Simulation summary

formula & method & remark & 600 K thermal conductivity by the Allen-Feldman (AF) method [W/m·K] \\
\hline
amorphous Ge37Se49Te14 & r²SCAN+rVV10 & a learned potential made the glass; this method failed its lab check; its conductivities tend to be low & 0.155 \\
amorphous SiO$_{2}$-BaO-PbO-TeO$_{2}$ (molar ratio 38:28:22:12) & r²SCAN+rVV10 & a learned potential made the glass; this method failed its lab check; its conductivities tend to be low & 0.417 \\